Simulation summary

compound & space group & theory & D$_{calc}$ [g cm⁻³] \\
\hline
AgSr$_{3}$ & #62 & DFT-r2SCAN & 3.58 \\